| Compound | Space group | System | Theory | Remark | Result |
|---|---|---|---|---|---|
| Ca2Pt3AlGe4 | P-4m2 | - | r2SCAN | - | interband ε2 (0.5 eV) 79; interband ε2 (0.75 eV) 40; interband ε2 (1 eV) 23; interband ε2 (1.25 eV) 15; interband ε2 (1.5 eV) 15; interband ε2 (2 eV) 9.8 |
| non-crystalline Nb<sub>28.57</sub>O<sub>71.43</sub> (at.%) | - | niobium-site antimony (SbNb), mean value for the sites sampled | HSE06 | this method missed its lab check; a learned potential made the glass | vertical level above valence band (charge -1 to 0) 2.09 eV; vertical level below conduction band (charge -1 to 0) 2.23 eV; vertical level above valence band (charge -1 to -2) 4.01 eV; vertical level below conduction band (charge -1 to -2) 0.30 eV; vertical level above valence band (charge -2 to -1) 1.03 eV; vertical level below conduction band (charge -2 to -1) 3.30 eV |
| Li<sub>2</sub>Fe<sub>3</sub>PtO<sub>8</sub> | R-3m | - | r2SCAN+U | - | colour CIELAB (L*) 49; colour CIELAB (a*) 4; colour CIELAB (b*) 1; colour CIELAB (C*) 4 |
| Sr<sub>6</sub>Te<sub>3</sub>SeS<sub>2</sub> | C2/m | - | r2SCAN+rVV10 | - | energy above hull 35 meV/atom; cohesive energy 4.55 eV/atom; density 4.49 g/cm³; formation energy with spin-orbit coupling -2.208 eV/atom |
| LaCoS<sub>3</sub> | Pnma | - | r2SCAN | - | quadrupole coupling size (Co) 27.7 MHz; highest NQR line (Co) 5.59 MHz |
| InP(001) covered by La<sub>3</sub>Sn<sub>7</sub> | - | - | r2SCAN | - | interface energy -0.15 J/m² |
| Ag<sub>2</sub>V<sub>3</sub>SeS<sub>6</sub> | Amm2 | - | r2SCAN | - | log moment slope with log volume 5.72; hydrostatic bulk modulus 64.9 GPa |
| HfRhSi<sub>2</sub> | Pmn2<sub>1</sub> | - | PBEsol | - | lowest optical phonon at the zone centre (negative if imaginary) 89.57 cm⁻¹; electron-phonon coupling constant λ 0.767; electrons' mean free path at 300 K 2.958 nm |
| PdAu<sub>2</sub>SiSe<sub>4</sub> | Ibam | - | r2SCAN+rVV10 | - | shear modulus 12 GPa; Young's modulus 31 GPa |
| MoMnPt<sub>6</sub> | P4/mmm | - | r2SCAN | - | magnetic moment 0.72 μB/atom |
| Y<sub>4</sub>Ge<sub>7</sub> | C222<sub>1</sub> | - | r2SCAN | - | resistivity times mean free path along worst axis 39.9 ×10⁻¹⁶ Ω m² |
| Ba12Al14O33 | I-4 | - | HSE06 | - | calculated band gap 3.27 eV |
| SrSiTeO6 | P312 | electrons | HSE06 + spin-orbit coupling | - | Seebeck coefficient at 900 K (doping 1e+18 per cm³) -564 μV/K; Seebeck coefficient at 900 K (doping 1e+19 per cm³) -367 μV/K; Seebeck coefficient at 900 K (doping 1e+20 per cm³) -181 μV/K; Seebeck coefficient at 900 K (doping 1e+21 per cm³) -56 μV/K |
| K<sub>2</sub>LaPmTe<sub>4</sub> | P2/m | - | r2SCAN+rVV10 | 4f levels left out | energy above hull 1 meV/atom; density 4.84 g/cm³; formation energy with spin-orbit coupling -1.695 eV/atom |
| LiNpZrSe<sub>4</sub> | Imma | - | HSE06 | - | calculated band gap 0.40 eV |
| CaCu<sub>4</sub>S<sub>3</sub> | Cmcm | - | r2SCAN | - | energy above hull 82 meV/atom; cohesive energy 4.02 eV/atom; density 4.96 g/cm³ |